{"formula": "NbCuCo4", "sg": "F-43m", "xc": "PBEsol+SOC", "total magnetic moment per formula unit [μB]": 3.03}
{"formula": "FeY2SbO7", "sg": "Imma", "xc": "r²SCAN+U", "total magnetic moment per formula unit [μB]": 0.00}
{"formula": "Hf2TiCrC4", "sg": "C2/m", "xc": "r2SCAN", "remark": "another spin order may be lower", "total magnetic moment per formula unit [μB]": 1.88}
{"formula": "Ga3IrBa", "sg": "Imma", "xc": "r²SCAN+rVV10", "total magnetic moment per formula unit [μB]": 0.00}
{"formula": "LiBC", "sg": "P6_3/mmc", "xc": "HSE06+D3", "total magnetic moment per formula unit [μB]": 0.00}
{"formula": "TiNaSe2", "sg": "I-4m2", "xc": "LDA+SOC", "remark": "another spin order may be lower", "total magnetic moment per formula unit [μB]": 0.72}
{"formula": "Y2TaPdS6", "sg": "R-3m", "xc": "r²SCAN+rVV10", "remark": "the magnetic order is undecided", "total magnetic moment per formula unit [μB]": 1.0}
{"formula": "TaGa16La7O36", "sg": "P1", "xc": "r2SCAN", "total magnetic moment per formula unit [μB]": 0.00}
{"formula": "NiFeB", "sg": "Fmmm", "xc": "WC", "total magnetic moment per formula unit [μB]": 1.61}
{"formula": "GaSc3N4", "sg": "R-3m", "xc": "r2SCAN", "total magnetic moment per formula unit [μB]": 0.00}
{"formula": "Au16Y15La", "sg": "Fm-3m", "xc": "r2SCAN", "total magnetic moment per formula unit [μB]": 0.00}
{"formula": "AlCuLu", "sg": "Imma", "xc": "r2SCAN", "total magnetic moment per formula unit [μB]": 0.00}
{"formula": "Al2Cu2Te3S", "sg": "C2", "xc": "HSE06", "total magnetic moment per formula unit [μB]": 0.00}
{"formula": "Hf3InN5", "sg": "P6_3/mmc", "xc": "r2SCAN", "total magnetic moment per formula unit [μB]": 0.00}
{"formula": "SnLi3Ge2", "sg": "I4_1/a", "xc": "rev-vdW-DF2", "total magnetic moment per formula unit [μB]": 0.00}
{"formula": "Cs6K2Au5Br3", "sg": "P4/mmm", "xc": "r²SCAN+rVV10", "total magnetic moment per formula unit [μB]": 0.00}